| compound | symmetry | theory | electronic density of states near the Fermi level (within about 0.2 eV) [states/eV per atom] |
|---|---|---|---|
| tetragonal RhPbBaGe2 | I4mm | DFT (LDA) | 0.365 |